SnGeTe2 (Pm) by r2SCAN+rVV10 → unit cell volume 120.5 Å³, number of formula units Z 1
C1 Ge1 Sn2 (P3m1) by PET-OMat-S (machine-learned potential) → unit cell volume 91.14 Å³, number of formula units Z 1
inverse perovskite Sr3GeO (Pnma) by r2SCAN+rVV10 → unit cell volume (20 atoms) 508.4 Å³
As2 S4 Sr1 (P1) by rSCAN → unit cell volume (Z = 1) 184.1 Å³
Cl2 Pd1 (Pnnm) by DFT-r2SCAN → unit cell volume (6 atoms) 156.0 Å³
Cu3 O1 Rb1 Se1 (P3m1) by rev-vdW-DF2 → unit cell volume 137.3 Å³, number of atoms in the cell 6
Al1 As3 In3 Sb1 (R3m) by DFT-r2SCAN → unit cell volume (hexagonal axes) 687.7 Å³, number of formula units Z 3, volume per atom 28.65 Å³
B4 Ni3 (Immm) by DFT-PBEsol → unit cell volume 108.1 Å³, number of atoms in the cell 14